First-principles data

We ran r2SCAN on AlGa2Ni4Sc (space group R-3m) and found that its ρλ product along the least favorable axis is 10.8 ×10⁻¹⁶ Ω m².

We ran r2SCAN on ZrSc2P2 (space group P4/mbm) and found that its ρλ product along the least favorable axis is 28.3 ×10⁻¹⁶ Ω m².

When Sc2LaGe4 (space group Immm) is calculated with r2SCAN, the ρλ product along the least favorable axis is 52.0 ×10⁻¹⁶ Ω m².

We ran r2SCAN on Ga2InSr2 (space group P4/mbm) and found that its ρλ product along the least favorable axis is 39.0 ×10⁻¹⁶ Ω m².

We ran r2SCAN on Zn2Y5Se2 (space group Cmce) and found that its ρλ product along the least favorable axis is 42.6 ×10⁻¹⁶ Ω m² and its transport spin polarisation is 28 %.

We ran r2SCAN on Ta2Nb9 (space group C2/m) and found that its ρλ product along the least favorable axis is 5.68 ×10⁻¹⁶ Ω m².

When IrMo3Nb4 (space group Pmmm) is calculated with r2SCAN, the ρλ product along the least favorable axis is 11.3 ×10⁻¹⁶ Ω m².

When In2Pd4YBa (space group P-6m2) is calculated with r2SCAN, the ρλ product along the least favorable axis is 40.5 ×10⁻¹⁶ Ω m².

We ran r2SCAN on Bi2GaPd8 (space group C2/m) and found that its ρλ product along the least favorable axis is 18.6 ×10⁻¹⁶ Ω m².

When Ru3Fe (space group Pmm2) is calculated with r2SCAN, the ρλ product along the least favorable axis is 12.4 ×10⁻¹⁶ Ω m².

When Au2YSb (space group I4/mmm) is calculated with r2SCAN, the ρλ product along the least favorable axis is 15.2 ×10⁻¹⁶ Ω m².

When TaWSe4 (space group P-6m2) is calculated with r²SCAN+rVV10, the ρλ product along the least favorable axis is 351 ×10⁻¹⁶ Ω m² and the transport spin polarisation is -8 %.

We ran r2SCAN on Au5HfMg4 (space group P4/mmm) and found that its ρλ product along the least favorable axis is 15.1 ×10⁻¹⁶ Ω m² and its transport spin polarisation is -4 %.

When AlNi4Sc2Ge3 (space group P-4m2) is calculated with r2SCAN, the ρλ product along the least favorable axis is 16.6 ×10⁻¹⁶ Ω m².

We ran r²SCAN+rVV10 on Ta3S2 (space group I4/mmm) and found that its ρλ product along the least favorable axis is 72.6 ×10⁻¹⁶ Ω m².

We ran r2SCAN on Mg2BaGeSi (space group I4mm) and found that its ρλ product along the least favorable axis is 69.9 ×10⁻¹⁶ Ω m².

When CuPd6Ni8 (space group P-1) is calculated with r2SCAN, the ρλ product along the least favorable axis is 13.6 ×10⁻¹⁶ Ω m² and the transport spin polarisation is 64 %.

When AlAu5Ag (space group P4/mmm) is calculated with r2SCAN, the ρλ product along the least favorable axis is 11.4 ×10⁻¹⁶ Ω m².

We ran r2SCAN on In3MnSc3Ge2 (space group P-62m) and found that its ρλ product along the least favorable axis is 47.9 ×10⁻¹⁶ Ω m².

When Nb3PdS6 (space group R-3) is calculated with r2SCAN, the ρλ product along the least favorable axis is 31.1 ×10⁻¹⁶ Ω m² and the transport spin polarisation is 0.0 %.

When Ir2RhNi (space group C2/m) is calculated with r2SCAN, the ρλ product along the least favorable axis is 8.29 ×10⁻¹⁶ Ω m² and the transport spin polarisation is -7 %.

We ran r2SCAN on La3Ir3Si (space group C2/m) and found that its ρλ product along the least favorable axis is 50.6 ×10⁻¹⁶ Ω m².

We ran r2SCAN on Pd12TiSb3 (space group P4/mmm) and found that its ρλ product along the least favorable axis is 25.3 ×10⁻¹⁶ Ω m².

We ran r2SCAN on YPdSn (space group P-62m) and found that its ρλ product along the least favorable axis is 37.2 ×10⁻¹⁶ Ω m².

We ran r2SCAN on CaPd3Bi3 (space group C2/m) and found that its ρλ product along the least favorable axis is 36.4 ×10⁻¹⁶ Ω m².

We ran r2SCAN on Ir5FeSc2B2 (space group P4/mbm) and found that its ρλ product along the least favorable axis is 50.9 ×10⁻¹⁶ Ω m² and its transport spin polarisation is 36 %.

We ran r2SCAN on ordered NiTe0.5Se0.5 (space group Cm) and found that its ρλ product along the least favorable axis is 49.3 ×10⁻¹⁶ Ω m².

When Y3RhPt2Zn2Sn (space group Amm2) is calculated with r2SCAN, the ρλ product along the least favorable axis is 32.2 ×10⁻¹⁶ Ω m².

When RhPt2Zn (space group P4/mmm) is calculated with r2SCAN, the ρλ product along the least favorable axis is 7.62 ×10⁻¹⁶ Ω m².

When ZnRu2Y4 (space group R-3m) is calculated with r2SCAN, the ρλ product along the least favorable axis is 18.9 ×10⁻¹⁶ Ω m².

When Ti6Fe5Co (space group Cmmm) is calculated with r2SCAN, the ρλ product along the least favorable axis is 19.8 ×10⁻¹⁶ Ω m² and the transport spin polarisation is 6 %.

We ran r2SCAN on Pd2AuGe4 (space group R-3m) and found that its ρλ product along the least favorable axis is 15.3 ×10⁻¹⁶ Ω m².